Simulation summary

| formula | symmetry | system | functional | remark | result |
|---|---|---|---|---|---|
| Ba2La2Bi2Sb | R-3m | - | r2SCAN+rVV10 | - | shear elastic modulus 12 GPa; Young's modulus 30 GPa |
| Ti3Se4(11-20)/hexagonal CdSe(10-10) interface | - | - | r2SCAN+rVV10 | this method failed a lab check: work of separation | separation work 0.506 J m⁻² |
| Ni2Os | Immm | - | DFT (r2SCAN) | - | mean energy for a set of vacant lattice sites 1.60 eV |
| Sr3P2O8(01-12)/AlSb(110) interface | - | - | r2SCAN+rVV10 | - | separation work 0.739 J m⁻²; smallest cross-interface atomic separation 1.80 Å; potential step due to the interface dipole -1.40 eV |
| dimolybdenum carbide | Pbcn | dilute vanadium replacing Mo | DFT (r2SCAN) | - | solution energy referenced to the solute chemical potential at saturation 0.12 eV; volume change of the host lattice -2.3 Å³ per solute atom |
| Cu2OCl2 | Fddd | - | r2SCAN and HSE06 | - | strongest IR peak position 531 cm^-1; infrared intensity I_IR of the strongest IR-active phonon 268 km/mol; total IR intensity 950 km/mol; maximum polar LO phonon wavenumber 585 cm^-1 |
| C10H12BrNO3 | P21 | - | r2SCAN+rVV10 | - | bulk elastic modulus 13 GPa |
| monoclinic arsenic triselenide | P21/c | - | r2SCAN+D3(BJ) | - | smallest first-neighbour distance of selenium 2.390 Å; maximum distance from Se to its first-shell neighbors 2.447 Å |
| In2Cr3F8 | P-1 | (01-1) surface, ending in In (out of InF) over F, F, Cr, InF, F, Cr, F, F (out of InF) and Cr | r2SCAN+U+rVV10 | - | sphere-integrated magnetisation of the outermost chromium atoms 2.98 μ_B |
| Sr2ZnIn | Fm-3m | - | DFT (r2SCAN) | - | shear elastic modulus 18.1 GPa; Young's modulus 45.1 GPa; Poisson's ratio 0.25; ρ_calc 4.66 g/cm^3; bulk modulus 29.8 GPa; universal anisotropy index A^U 1.4 |
| Ti3Pt2Al | P4/mmm | - | hybrid DFT (HSE06) | - | ΔH_f -0.80 eV atom⁻¹ |
| Y4AsPSe2 | P2/m | - | DFT (r2SCAN) | metallic, and in good metals electrons carry most of the heat | Wiedemann–Franz electronic thermal conductivity at room temperature 37 W/m-K; Pugh's ductility index (B/G) 1.53; longitudinal sound velocity 5.38 km/s; transverse wave speed c_T 3.18 km/s; average acoustic velocity 3.52 km/s; Debye characteristic temperature 364 K; κ_L,min 0.79 W/m-K |
| CuMgInTe3 | Cm | - | r2SCAN+rVV10 with HSE06 band edges | - | p-type Fermi-level pinning energy relative to the valence band maximum 0.28 eV; n-type Fermi-level limit below the conduction band edge 0.56 eV |
| Zr2MnZn | P4/mmm | - | DFT (r2SCAN) | - | zirconium electric field gradient (V_zz) -0.06 ×10²¹ V/m²; quadrupole asymmetry parameter for zirconium 0.00; magnitude of the Zr quadrupole coupling constant 0.242 MHz; frequency of the uppermost Zr NQR line 0.073 MHz; manganese electric field gradient (V_zz) -0.31 ×10²¹ V/m²; quadrupole asymmetry parameter for manganese 0.00 |
| AuV2O6 | Ibam | - | r2SCAN+U | - | avg. Bader charge (Au) 1.04 e; avg. Bader charge (V) 2.29 e; avg. Bader charge (O) -0.94 e |
| Co2RhAl8 | Immm | - | DFT (r2SCAN) | - | avg. Bader charge (Co) -3.77 e; avg. Bader charge (Rh) -3.65 e; avg. Bader charge (Al) 1.40 e |
| Nb4NiB | P4/mcc | - | DFT (r2SCAN) | - | shear elastic modulus 108 GPa; Young's modulus 278 GPa; Poisson's ratio 0.28; ρ_calc 8.35 g/cm^3; bulk modulus 213 GPa; universal anisotropy index A^U 0.05 |
| Sb4(P2Se6)3(001) | P21/c | Se termination above Se, from the bulk band edges | hybrid DFT (HSE06) | - | E_vac − E_CBM 4.01 eV |
| CaInF5 | C2/c | Ca_In | r2SCAN with HSE06 band edges | further charges may be stable | acceptor level (0/1-) above E_v 3.30 eV; acceptor level (0/1-) below E_c 4.07 eV |
| Mg9In2Ga | P4/mmm | - | DFT (r2SCAN) | - | C11 71.8 GPa; C12 32.5 GPa; C13 32.3 GPa; C33 72.1 GPa; C44 26.7 GPa; C66 26.7 GPa |
| TlInGa2Br8 | I-4m2 | - | r2SCAN + spin-orbit coupling | - | hole-band spin splitting 0.00 meV; spin-splitting coefficient α_VB 0.08 eV Å; energy separation of the spin-split conduction bands 100 meV |
| MoB(001)/AlB2-type YSi2(10-10) interface | - | - | r2SCAN+rVV10 | - | separation work 2.97 J m⁻²; smallest cross-interface atomic separation 1.99 Å; contact potential 0.11 eV |
| Ca3Ni6PdB2 | R-3m | - | DFT (r2SCAN) | - | L* (CIELAB colour) 78; a* 0.00; CIE b* 2; chroma C* 2 |
| HgCdTe2(001) [zincblende (100)]/MgSb2O6(100) interface | - | - | r2SCAN+rVV10 with HSE06 band edges | - | ΔE_v (HgCdTe2 relative to MgSb2O6) 3.53 eV; ΔE_c (HgCdTe2 relative to MgSb2O6) 0.695 eV |
| LiBa23Sr6O30 | P1 | - | PBE0 | the magnetic order is undecided | magnetic moment per atom 0.02 μB per atom |
| MnPd4Al | C2/m | - | DFT (r2SCAN) | - | free-carrier plasma frequency 4.85 eV; r.m.s. Fermi speed 6.53 ×10⁵ m/s; ρλ 14.4 ×10⁻¹⁶ Ω m²; ħω_p,min 4.47 eV; ω_p,max 5.17 eV; electrical resistivity times electron mean free path (ρ·λ) for transport along the best axis 12.3 ×10⁻¹⁶ Ω m² |
| Ag2CuAsS4 | I-42m | Va_S⁰ | hybrid DFT (HSE06) | - | neutral vacancy formation energy E_f for the highest-electronegativity element 0.52 eV; total magnetic moment change ΔM upon vacancy formation 0.00 μ_B |
| cubic CdSe(110)/InP(110) interface | - | - | hybrid DFT (HSE06) | - | ΔE_v (CdSe relative to InP) -0.48 eV |
| Ti2W2C3 | C2/m | - | MACE-MPA-0 (machine-learned potential) | - | G_Hill 134.9 GPa; E_Hill 344.0 GPa; Poisson's ratio (Hill) 0.275; polycrystalline P-wave velocity 6.471 km/s; transverse sound velocity v_t of the polycrystalline aggregate 3.605 km/s; elastic-constant Debye temperature T_D 530.8 K |
| 6H-Ba3NiRu2O9 | - | T/K = 600 | r2SCAN+U | - | intragranular κ_lat along the a axis (grain size 100 nm) 1.8 W/m-K; κ_L along b in a single 100 nm grain 1.8 W/m-K; c-axis κ_ph within one 100 nm crystallite 1.7 W/m-K |
| Ti4GaSiN2 | P-6m2 | - | DFT (r2SCAN) | - | ρλ along the worst axis 18.9 ×10⁻¹⁶ Ω m² |
| barium indate | Ima2 | - | DFT (r2SCAN) | signs depend on the cell's orientation | electro-optic coefficient r33 -2.57 pm/V; electro-optic coefficient r13 2.34 pm/V; electro-optic coefficient r51 1.35 pm/V; electro-optic coefficient r23 0.73 pm/V; electro-optic coefficient r42 0.48 pm/V |